{"compound": "10H-ZnS", "method": "MACE-MPA-0 (machine-learned potential)", "unit-cell volume [Å³]": 404.4, "number of atoms in the cell": 20}
{"compound": "Hf3ZrN4", "space_group": "Pm-3m", "method": "SevenNet-l3i5 (machine-learned potential)", "unit-cell volume [Å³]": 94.49, "number of formula units Z": 1}